Within r2SCAN with HSE06 band edges, N on O's site in ferroelectric LiNbO3 (R3c) (in the growth that favours it most) is found to have an energy of formation for net charge +3 with the electron chemical potential at the VBM of -3.68 eV, an energy of formation for net charge +2 with the electron chemical potential at the VBM of -1.77 eV, an energy of formation for net charge 0 with the electron chemical potential at the VBM of 2.88 eV and an energy of formation for net charge -1 with the electron chemical potential at the VBM of 4.90 eV.

Within r2SCAN with HSE06 band edges, a hydrogen interstitial in Ba4 O19 Sb6 (I23) (optimal growth conditions for forming the defect) is found to have an energy of formation for net charge +1 with the electron chemical potential at the VBM of -2.33 eV.